K1 Ni1 O4 Sn1 in C2, No. 5 by r²SCAN+U -> total magnetic moment 0.00 μB per formula unit
Ge1 Ni6 Rh1 in C2/m, No. 12 by r²SCAN -> total magnetic moment per formula unit 3.7 μB
Sr2CrReO6 in I4/m by r²SCAN+U -> net magnetic moment per f.u. 1.0 μB
Al1 La2 Ni1 O6 in P4/mmm, No. 123 by vdW-DF-C09 (remark: doubtful) -> magnetic moment 0.25 μB/formula unit
ZrCuSn in F-43m by PBE -> magnetic moment 0.00 μB per formula unit
As3 Ca5 in I4/mcm, No. 140 by PBE -> magnetic moment 0.95 μB/formula unit
K2PbO3 in C2/m by r²SCAN+rVV10 -> magnetic moment 0.00 μB per formula unit
N-melilite (Y₂Si₃O₃N₄) by r²SCAN -> total magnetic moment 0.00 μB per formula unit
Co3Ni in I4/mmm by r²SCAN -> total magnetic moment 6.17 μB per formula unit
Al1 Co6 Sn5 in Cmmm, No. 65 by HSE06 (remark: another spin order may be lower) -> total spin moment 5.77 μB/formula unit
Cs1 Sb1 Te4 in P2₁/c, No. 14 by r²SCAN+rVV10 -> magnetic moment 0.00 μB/formula unit
As1 Eu1 Gd1 in I4/mmm, No. 139 by r²SCAN -> total spin moment 15.4 μB/formula unit
In1 Sc1 Te3 in C2/m, No. 12 by r²SCAN+rVV10 -> total magnetic moment per formula unit 0.00 μB
Cu4 Fe1 Se4 in I4̄2m, No. 121 by rMS-RPBEl -> net magnetic moment per f.u. 4.00 μB
Co1 P1 Zr4 in P4/mcc, No. 124 by r²SCAN (remark: the magnetic order is undecided) -> magnetic moment 0.05 μB/formula unit
orthorhombic CsCu₅S₃ by r²SCAN -> total magnetic moment per formula unit 0.00 μB
KPt3In in P63/mmc by r²SCAN -> net magnetic moment per f.u. 0.00 μB
Cl1 Cs3 O1 in Pnma, No. 62 by r²SCAN+rVV10 -> magnetic moment 0.00 μB per formula unit
CuSO4 in I-4 by r²SCAN (remark: doubtful: the cells may be in different spin or electronic states, so their differences needn't come from the stated change; another spin order may be lower) -> total spin moment 1.00 μB per formula unit
IrCo6Pt5 in Cmmm by r²SCAN+rVV10 (remark: another spin order may be lower) -> magnetic moment 15.24 μB per formula unit
Ge3 W5 in I4/mcm, No. 140 by r²SCAN -> M_tot 0.00 μB per formula unit
Zr3Ru3As2P in P-62m by r²SCAN -> total spin moment 0.00 μB/formula unit
Fe1 Nb5 in P4/mmm, No. 123 by PBEsol+SOC (remark: doubtful) -> magnetic moment 0.41 μB per formula unit
CsPt2CuSi in I-4m2 by r²SCAN -> net magnetic moment per f.u. 0.00 μB